rubidium sesquioxide (#1) | r2SCAN | resistivity times mean free path along worst axis: 201 ×10⁻¹⁶ Ω m² | spin polarisation of current: -100 %
LaPt2Ga3 (Cmcm) | r2SCAN | resistivity times mean free path along worst axis: 30.3 ×10⁻¹⁶ Ω m²
CLa3Te (#11) | r2SCAN+rVV10 | resistivity times mean free path along worst axis: 83.8 ×10⁻¹⁶ Ω m² | spin polarisation of current: -25 %
CoPd3Te8 (#12) | r2SCAN+rVV10 | resistivity times mean free path along worst axis: 35.0 ×10⁻¹⁶ Ω m²
TaNbMn4 (P-3m1) | r2SCAN | resistivity times mean free path along worst axis: 27.6 ×10⁻¹⁶ Ω m²
La2Cu5Au5 (Pmmm) | r2SCAN | resistivity times mean free path along worst axis: 18.8 ×10⁻¹⁶ Ω m²
LaPd3Rh2 (#65) | r2SCAN | resistivity times mean free path along worst axis: 14.5 ×10⁻¹⁶ Ω m²
TaAu5 (C2/m) | r2SCAN | resistivity times mean free path along worst axis: 25.9 ×10⁻¹⁶ Ω m²